Computed values

When C2/m As2Te3(001) on R-3m Bi2Te2Se(0001) is calculated with r²SCAN+rVV10 with HSE06 band edges, the valence band offset E_v(As2Te3) − E_v(Bi2Te2Se) is 0.629 eV and the conduction band offset E_c(As2Te3) − E_c(Bi2Te2Se) is 0.998 eV.

We ran r²SCAN+rVV10 with HSE06 band edges on trigonal CdAs2O6(10-10) covered by tetragonal HgCdTe2(100) [zincblende (110)] and found that its valence band offset E_v(HgCdTe2) − E_v(CdAs2O6) is 3.61 eV and its conduction band offset E_c(HgCdTe2) − E_c(CdAs2O6) is -0.17 eV.

When P-3m1 La2O3(0001) on F-43m BeS(110) is calculated with r²SCAN+rVV10 with HSE06 band edges, the valence band offset E_v(La2O3) − E_v(BeS) is -1.28 eV and the conduction band offset E_c(La2O3) − E_c(BeS) is -0.08 eV.

When orthorhombic LaScO3(111) covered by rhombohedral RbTbSe2(10-14) is calculated with r²SCAN+rVV10 with HSE06 band edges (remark: 4f levels left out), the valence band offset E_v(RbTbSe2) − E_v(LaScO3) is 2.30 eV and the conduction band offset E_c(RbTbSe2) − E_c(LaScO3) is -1.00 eV.

We ran r²SCAN+rVV10 with HSE06 band edges on orthorhombic Ca2SnO4(101) covered by rock-salt NaI(100) and found that its valence band offset E_v(NaI) − E_v(Ca2SnO4) is 0.922 eV and its conduction band offset E_c(NaI) − E_c(Ca2SnO4) is 0.916 eV.

We ran r²SCAN+rVV10 with HSE06 band edges on rhombohedral Th3N4(0001) covered by cubic BAs(111)B and found that its valence band offset E_v(BAs) − E_v(Th3N4) is 1.92 eV and its conduction band offset E_c(BAs) − E_c(Th3N4) is 1.44 eV.

When hexagonal SrIn2P2(0001) covered by triclinic CaGe2O5(100) is calculated with r²SCAN+rVV10 with HSE06 band edges, the valence band offset E_v(CaGe2O5) − E_v(SrIn2P2) is -3.04 eV and the conduction band offset E_c(CaGe2O5) − E_c(SrIn2P2) is 0.628 eV.

When tetragonal AgGaS2(103) covered by tetragonal CuAlSe2(103), lattice match 2 is calculated with r²SCAN+rVV10 (remark: not checked against measurements), the valence band offset E_v(CuAlSe2) − E_v(AgGaS2) is 0.71 eV and the conduction band offset E_c(CuAlSe2) − E_c(AgGaS2) is 0.65 eV.